Calculated properties

With r2SCAN+rVV10, we obtain for SrSc2Te4 (Pnma) an energy separation between the two highest valence bands of 0.10 eV.